{"formula": "infinite-layer SrCuO2", "case": "+4.5% shear strain between [110] and [001]", "xc": "HSE", "frequency of the lowest Γ-point optical mode (negative values denote imaginary frequencies) [1/cm]": 141.0}
{"formula": "MnNi6Ga5", "sg": "Cmmm, #65", "xc": "r²SCAN", "mean Bader charge on manganese atoms [e]": 0.69, "mean Bader charge on nickel atoms [e]": -0.37, "mean Bader charge on gallium atoms [e]": 0.31}
{"formula": "K2Pu3Cl8", "sg": "C2/m, #12", "xc": "HSE", "calculated energy gap [eV]": 0.33}
{"formula": "Na3PbF7", "sg": "Cm, #8", "xc": "r²SCAN", "Pb 6s orbital occupancy per atom": 0.8, "Pb 6s-band center vs. VBM (occupied states) [eV]": -5.90, "Pb 6p orbital occupancy per atom": 0.7, "Pb 6p-band center vs. VBM (occupied states) [eV]": -2.79, "F 2p orbital occupancy per atom": 5.6, "F 2p-band center vs. VBM (occupied states) [eV]": -1.25}
{"formula": "Na2TcF7", "sg": "C2/c, #15", "xc": "r2SCAN shifted to the HSE06 gap", "direct optical absorption onset E_onset at 1 μm⁻¹ [eV]": 3.96, "calculated absorption edge offset above E_g [eV]": 0.07, "direct optical absorption onset E_onset at 10 μm⁻¹ [eV]": 6.31, "coefficient of direct absorption for 589 nm light [per μm]": 0.00, "η_max of an ideal 0.5 μm thick solar cell (direct transitions only) [%]": 0.0}
{"formula": "CsNiCuH6", "sg": "P312, #149", "xc": "r²SCAN", "energy above the convex hull [meV per atom]": 39, "cohesive energy [eV atom⁻¹]": 2.69, "ρ_calc [g/cc]": 3.98}
{"formula": "barium manganese trioxide (BaMnO3)", "sg": "P6_3cm, #185", "xc": "r2SCAN+U and HSE06", "strongest IR peak position [1/cm]": 386, "intensity of the strongest IR band [km/mol]": 1733, "sum of IR intensities [km/mol]": 3762, "maximum polar-mode LO frequency ω_LO [1/cm]": 689}
{"formula": "NaCo(CO3)2", "sg": "R-3", "xc": "r2SCAN+U", "CBM effective mass [m_e]": 11.00}
{"formula": "stannite-type Cu2CdSiTe4", "case": "Cu on the Si site", "xc": "r2SCAN+rVV10 with HSE06 band edges", "unpaired electron number in the q = -1 state": 2, "unpaired electron number in the q = -2 state": 1}
{"formula": "Cu4Zn5Al", "sg": "C2/m, #12", "xc": "r²SCAN", "width of the hyperbolic region [eV]": 0.00, "average interband contribution to Im(ε) in the 800–2500 nm range": 49}
{"formula": "Sc6Sb3As2Se", "sg": "C2/m, #12", "xc": "r²SCAN", "plasma frequency [eV]": 3.15, "root mean square (RMS) electron velocity on the Fermi surface [×10⁵ m/s]": 6.15, "electrical resistivity times electron MFP [×10⁻¹⁶ Ω m²]": 31.0, "minimum plasma frequency [eV]": 2.95, "Drude plasma energy (maximum over directions) [eV]": 3.29, "resistivity–mean free path product along the best axis [×10⁻¹⁶ Ω m²]": 28.3}
{"formula": "β-Ga1.5Al0.5O3/β-Ga0.75Al1.25O3 heterojunction, coherently strained to (010)-oriented β-Ga1.5Al0.5O3", "xc": "a dielectric-dependent hybrid + spin-orbit coupling", "conduction band discontinuity ΔE_c (positive if higher in β-Ga0.75Al1.25O3) [eV]": 0.826, "calculated energy gap of β-Ga1.5Al0.5O3 [eV]": 5.583, "calculated energy gap of β-Ga0.75Al1.25O3 [eV]": 6.528}